DFT results

Formula	Symmetry	Method	Result
BeCdO2	I-42d	GGA-PBEsol	cell volume V 166.1 Å³; number of formula units Z 4
Ti3Co3NiPtAl2	Cm	PET-OMat-S (machine-learned potential)	volume of the unit cell 267.2 Å³; number of formula units Z 2
Bi2Se	P-3m1	r²SCAN+rVV10	volume of the unit cell 286.5 Å³; number of atoms in the cell 9
RbAlS3	Cc	HSE06	cell volume 577.6 Å³; number of atoms in the cell 20
InPd4BiSb2	Cc	r²SCAN	unit cell volume 667.9 Å³; number of atoms in the cell 32
TiAu5	Cmmm	PET-OMat-S (machine-learned potential)	cell volume V 211.9 Å³; number of formula units Z 2
GeSi7	P-43m	r²SCANh	cell volume 162.9 Å³; number of formula units Z 1
ordered InSe0.875S0.125	Cm	MACE-MPA-0+D3(BJ) (machine-learned potential)	unit cell volume 953.6 Å³; number of atoms in the cell 32; volume per atom 29.80 Å³
VTi3Si2Ge2	Pm	GGA-PBE	cell volume V (Z = 1) 122.4 Å³
Au2Ag3	P2/m	EAM (force field)	volume of the unit cell (Z = 2) 168.1 Å³
Nb3PtC	Cmcm	r²SCAN	unit cell volume 304.0 Å³; number of formula units Z 4
Ga4P3As	R3m	GGA-PBEsol	volume of the unit cell (hexagonal axes) 496.8 Å³; number of formula units Z 3
Nb11Mo	Cmmm	HSE12s	unit cell volume (Z = 2) 421.7 Å³
Ta2Pt2In	I4/mmm	BEEF-vdW	volume of the unit cell (10 atoms) 184.1 Å³
La2Cd4Zn2GaSn	C222	GGA-PBEsol	cell volume V (20 atoms) 459.1 Å³; volume per atom 22.96 Å³
MnCr(PO4)2	P21/m	r²SCAN+U	volume of the unit cell (Z = 2) 264.0 Å³; volume per atom 11.00 Å³